According to HISS, Ni$_5$S in C2/m (remark: doubtful: a missing or small moment may come from starting with too little spin, or none) has a cell volume V of 126.5 Å³ and a number of formula units Z of 2.
At the r2SCAN+rVV10 level, GdBi3O6 in C2/c shows a cell volume V (40 atoms) of 690.8 Å³.
According to MACE-MPA-0 (machine-learned potential), cubic perovskite CsCaF3 in Pm-3m has a cell volume V (5 atoms) of 97.19 Å³ and a volume per atom of 19.44 Å³.
According to HSE06, Ru$_4$Au$_5$ in I4/mmm has a cell volume V (18 atoms) of 282.4 Å³.